First-principles data

r2SCAN+rVV10 gives LiAlO2(100) (γ-LiAlO2 structure) covered by Bi(0001) (remark: this method failed a lab check: a work of adhesion's change between two substrates) a Young's contact angle of 99 °.